{"compound": "La2LuAl", "space_group": "Cmcm", "method": "r2SCAN", "net magnetic moment [μB/formula unit]": 0.00}
{"compound": "Ni3PtH", "space_group": "Pm-3m", "method": "r2SCAN", "net magnetic moment [μB/formula unit]": 2.01}